Calculated properties

* monoclinic In₃GaN₄ in Cm: DFT (r2SCAN) lowest phonon frequency ω_min across Γ (acoustic modes excluded) and the cell-doubling q-points from r2SCAN 66 1/cm